DFT results

Calculations on WRu3NiSi5 [P4mm] with DFT-PBEsol yield a conventional cell volume (Z = 1) of 123.8 Å³ and a volume per atom of 12.38 Å³.
Calculations on anatase (TiO2) with revTPSS yield a conventional cell volume of 139.7 Å³ and a number of atoms in the cell of 12.
Calculations on AuNi [R-3m] with DFT-PBEsol yield a conventional cell volume (hexagonal axes, Z = 3) of 83.59 Å³.
With DFT-r2SCAN, we obtain for Sc3SbS3 [I4_132] a conventional cell volume of 1291 Å³ and a number of formula units Z of 8.
Calculations on Ir2ZrSi2 [I4/mmm] with DFT-PBEsol yield a conventional cell volume of 153.0 Å³ and a number of atoms in the cell of 10.
Calculations on VTaC2 [Pmmn] with TM yield a conventional cell volume of 80.44 Å³ and a number of atoms in the cell of 8.
With DFT-PBEsol, we obtain for Ga2Sr3Se6 [I4/mmm] a conventional cell volume (Z = 2) of 589.5 Å³.
With DFT (LDA), we obtain for SrRbSb [P6_3/mmc] a conventional cell volume of 204.7 Å³, a number of formula units Z of 2 and a volume per atom of 34.12 Å³.
With r2SCAN+rVV10, we obtain for HfRb2CsBr8 [P2/m] a conventional cell volume of 410.5 Å³, a number of formula units Z of 1 and a volume per atom of 34.21 Å³.
With SevenNet-0+D3(BJ) (machine-learned potential), we obtain for karrooite (Ti2MgO5) [Cmcm] a conventional cell volume (Z = 4) of 366.7 Å³.
With DFT-r2SCAN, we obtain for InAgSe2 [Pna2_1] a conventional cell volume (Z = 4) of 449.6 Å³.
Calculations on ScK2HBr6 [P-1] with r2SCAN+rVV10 yield a conventional cell volume of 301.9 Å³, a number of formula units Z of 1 and a volume per atom of 30.19 Å³.
Calculations on WC-type ZrSe [P-6m2] with DFT-PBEsol yield a conventional cell volume (Z = 1) of 38.83 Å³.
With SevenNet-l3i5 (machine-learned potential), we obtain for Pd2Pt3 [P-3m1] a conventional cell volume of 78.09 Å³ and a number of atoms in the cell of 5.
Calculations on cubic TaNaO3 with rev-vdW-DF2 yield a conventional cell volume (Z = 1) of 62.20 Å³.
Calculations on Al2RhNb [P4/mmm] with r2SCAN-L yield a conventional cell volume (4 atoms) of 59.78 Å³.
With DFT-r2SCAN, we obtain for PuMnBe2H8 [P-31m] a conventional cell volume of 88.20 Å³ and a number of formula units Z of 1.
Calculations on AcSiH [Cmcm] with DFT-r2SCAN yield a conventional cell volume of 244.4 Å³, a number of atoms in the cell of 12 and a volume per atom of 20.37 Å³.
With PET-OMat-S+D3(BJ) (machine-learned potential), we obtain for ScZnCuSe3 [Cm] a conventional cell volume of 280.5 Å³, a number of formula units Z of 2 and a volume per atom of 23.38 Å³.
Calculations on AlRu2 [P-3m1] with DFT-HSE06 (remark: not the ground state) yield a conventional cell volume (6 atoms) of 80.97 Å³.
With DFT-r2SCAN, we obtain for V3Sc2LuGe3 [Immm] a conventional cell volume (36 atoms) of 656.3 Å³.
With PBE0+SOC, we obtain for HgGa2Se2 [C2/m] (remark: doubtful: it relaxed to a cell whose proportions differ from the given one's by over 8%) a conventional cell volume of 294.9 Å³ and a number of atoms in the cell of 10.
With r2SCAN+rVV10, we obtain for AuRbI2Br2 [P2_1/c] a conventional cell volume (12 atoms) of 428.3 Å³.
With PET-MAD-S 1.6 (machine-learned potential), we obtain for HgMgSeTe [P3m1] a conventional cell volume of 126.2 Å³ and a number of formula units Z of 1.
Calculations on AlGa2InTe4 [P3m1] with r2SCAN+rVV10 yield a conventional cell volume of 255.1 Å³, a number of formula units Z of 1 and a volume per atom of 31.89 Å³.
Calculations on BiTl3Te3 [Cc] with r2SCAN+rVV10 yield a conventional cell volume of 945.3 Å³, a number of atoms in the cell of 28 and a volume per atom of 33.76 Å³.
Calculations on Sn5S2Se2Te [R3m] with DFT-PBEsol yield a conventional cell volume (hexagonal axes) of 782.6 Å³ and a number of formula units Z of 3.
Calculations on V3GeC2 [P63/mmc] with DFT-r2SCAN yield a conventional cell volume (Z = 2) of 130.1 Å³ and a volume per atom of 10.84 Å³.
Calculations on SnCd2GeAs4 [I-4] with r2SCAN+rVV10 yield a conventional cell volume of 422.9 Å³ and a number of atoms in the cell of 16.
Calculations on ZrSiS4 [P2/m] with DFT (LDA) yield a conventional cell volume (Z = 1) of 113.9 Å³ and a volume per atom of 18.99 Å³.
With PET-OMAD-S (machine-learned potential), we obtain for SrCaAu2P2 [P-3m1] a conventional cell volume of 127.8 Å³ and a number of formula units Z of 1.
Calculations on AlGa3O6 [Cm] with SevenNet-l3i5 (machine-learned potential) yield a conventional cell volume of 211.2 Å³ and a number of atoms in the cell of 20.